DFT results

Calculations on Ga2Al3P5 [R3m] with LDA yield a cell volume (hexagonal axes, 30 atoms) of 598.7 Å³.